Q: What does r²SCAN+rVV10 shifted to the HSE06 gap give for KCmS2 (R-3m)?
A: The onset of direct absorption at 1 per μm is 3.14 eV, the calculated onset above band gap is 0.05 eV, the onset of direct absorption at 10 per μm is 3.55 eV, the direct absorption at 589 nm is 0.00 per μm and the efficiency of an ideal solar cell 0.5 μm thick by direct absorption is 3.2 %.

Task: estimate the r²SCAN+rVV10 shifted to the HSE06 gap result for NH4CsI2 (No. 141).
Answer: onset of direct absorption at 1 per μm 4.76 eV, calculated onset above band gap 0.02 eV, onset of direct absorption at 10 per μm 5.49 eV, direct absorption at 589 nm 0.00 per μm and efficiency of an ideal solar cell 0.5 μm thick by direct absorption 0.0 %

Q: What does r²SCAN+U shifted to the HSE06 gap give for MgFe3(P2O7)2 (P21/c)?
A: The onset of direct absorption at 1 per μm is 4.63 eV, the calculated onset above band gap is 1.07 eV, the onset of direct absorption at 10 per μm is 6.58 eV, the direct absorption at 589 nm is 0.00 per μm and the efficiency of an ideal solar cell 0.5 μm thick by direct absorption is 0.0 %.

Task: estimate the r²SCAN shifted to the HSE06 gap result for Cs3Sr2F7 (No. 139).
Answer: onset of direct absorption at 1 per μm 8.03 eV, calculated onset above band gap 0.15 eV, onset of direct absorption at 10 per μm 9.27 eV, direct absorption at 589 nm 0.00 per μm and efficiency of an ideal solar cell 0.5 μm thick by direct absorption 0.0 %

Q: What does r²SCAN+rVV10 shifted to the HSE06 gap give for SOF2 (thionyl difluoride) (No. 14)?
A: The onset of direct absorption at 1 per μm is 7.03 eV, the calculated onset above band gap is 0.12 eV, the onset of direct absorption at 10 per μm is 7.13 eV, the direct absorption at 589 nm is 0.00 per μm and the efficiency of an ideal solar cell 0.5 μm thick by direct absorption is 0.0 %.

Task: estimate the r²SCAN+rVV10 shifted to the HSE06 gap result for NaLiBa2Br6 (P21/c).
Answer: onset of direct absorption at 1 per μm 5.95 eV, calculated onset above band gap 0.08 eV, onset of direct absorption at 10 per μm 6.35 eV, direct absorption at 589 nm 0.00 per μm and efficiency of an ideal solar cell 0.5 μm thick by direct absorption 0.0 %

Task: estimate the r²SCAN+U shifted to the HSE06 gap result for FeMoO4F (No. 129).
Answer: onset of direct absorption at 1 per μm 3.68 eV, calculated onset above band gap 0.38 eV, onset of direct absorption at 10 per μm 4.22 eV, direct absorption at 589 nm 0.00 per μm and efficiency of an ideal solar cell 0.5 μm thick by direct absorption 0.8 %

Task: estimate the r²SCAN shifted to the HSE06 gap result for FrPbF5 (No. 74).
Answer: onset of direct absorption at 1 per μm 5.16 eV, calculated onset above band gap 0.53 eV, onset of direct absorption at 10 per μm 5.60 eV, direct absorption at 589 nm 0.00 per μm and efficiency of an ideal solar cell 0.5 μm thick by direct absorption 0.0 %

Task: estimate the r²SCAN+rVV10 shifted to the HSE06 gap result for C16H22O14P4Pr2 (No. 2) (remark: 4f levels left out).
Answer: onset of direct absorption at 1 per μm 4.98 eV, calculated onset above band gap 0.28 eV, onset of direct absorption at 10 per μm 5.03 eV, direct absorption at 589 nm 0.00 per μm and efficiency of an ideal solar cell 0.5 μm thick by direct absorption 0.0 %

Q: What does r²SCAN shifted to the HSE06 gap give for Sr3(AsO4)2 (P21/c)?
A: The onset of direct absorption at 1 per μm is 6.23 eV, the calculated onset above band gap is 0.49 eV, the onset of direct absorption at 10 per μm is 6.84 eV, the direct absorption at 589 nm is 0.00 per μm and the efficiency of an ideal solar cell 0.5 μm thick by direct absorption is 0.0 %.

Q: What does r²SCAN shifted to the HSE06 gap give for Ba2(Se2O5)(SeO3) (No. 2)?
A: The onset of direct absorption at 1 per μm is 4.79 eV, the calculated onset above band gap is 0.07 eV, the onset of direct absorption at 10 per μm is 5.11 eV, the direct absorption at 589 nm is 0.00 per μm and the efficiency of an ideal solar cell 0.5 μm thick by direct absorption is 0.0 %.

Task: estimate the r²SCAN shifted to the HSE06 gap result for MgZn2MnS4 (No. 121).
Answer: onset of direct absorption at 1 per μm 3.52 eV, calculated onset above band gap 0.15 eV, onset of direct absorption at 10 per μm 4.29 eV, direct absorption at 589 nm 0.00 per μm and efficiency of an ideal solar cell 0.5 μm thick by direct absorption 1.3 %